hexagonal ZrO
functional: PET-MAD-S 1.6 (machine-learned potential)
lowest optical phonon at the zone centre (negative if imaginary): 196.7 cm⁻¹

Sc2RuNi in P4/mmm, at 20 GPa
functional: DFT-PBEsol
lowest optical phonon at the zone centre (negative if imaginary): 170.4 cm⁻¹

Ga2AlP2As in P-3m1
functional: DFT-PBEsol
lowest optical phonon at the zone centre (negative if imaginary): 67.96 cm⁻¹

ordered Sn0.5Ge0.5 in Imm2
functional: DFT-PBEsol
lowest optical phonon at the zone centre (negative if imaginary): 31.56 cm⁻¹

MgCdSi2P4 in I-4, -1.2% biaxial strain in the (001) plane
functional: HISS
lowest optical phonon at the zone centre (negative if imaginary): 98.43 cm⁻¹

In2Ga3P2As3 in Imm2, -2% biaxial strain in the (001) plane
functional: DFT-r2SCAN
lowest optical phonon at the zone centre (negative if imaginary): 50.04 cm⁻¹

HfTaF6 in Fm-3m
functional: DFT (LDA)
remark: doubtful: a missing or small moment may come from starting with too little spin, or none
lowest optical phonon at the zone centre (negative if imaginary): 90.49 cm⁻¹

NbFe4Pd in F-43m
functional: MACE-MPA-0 (machine-learned potential)
lowest optical phonon at the zone centre (negative if imaginary): 129.7 cm⁻¹

Ag2CdI4 in P-42m
functional: GFN1-xTB (tight binding)
lowest optical phonon at the zone centre (negative if imaginary): 38.71 cm⁻¹

AgCuAsO4 in I-4
functional: DFT-r2SCAN
lowest optical phonon at the zone centre (negative if imaginary): 77.76 cm⁻¹

LaZrN2I in P21/m, at 2 GPa
functional: DFT-HSE06
lowest optical phonon at the zone centre (negative if imaginary): 52.38 cm⁻¹

RaGa2Br6 in R3
functional: rVV10
lowest optical phonon at the zone centre (negative if imaginary): 26.36 cm⁻¹

MoN in P63/mmc, -1.2% (11-20) biaxial strain
functional: DFT-HSE06
lowest optical phonon at the zone centre (negative if imaginary): 126.1 cm⁻¹

ordered Si0.5Ge0.5 in R-3m, +3% biaxial (11-20) strain at constant perpendicular cell length
functional: DFT-r2SCAN
lowest optical phonon at the zone centre (negative if imaginary): 61.73 cm⁻¹

NbCo2Sn in Fm-3m
functional: DFT-HSE06
lowest optical phonon at the zone centre (negative if imaginary): 161.7 cm⁻¹

TiAg2 in P4/nmm
functional: DFT-PBEsol
lowest optical phonon at the zone centre (negative if imaginary): 71.02 cm⁻¹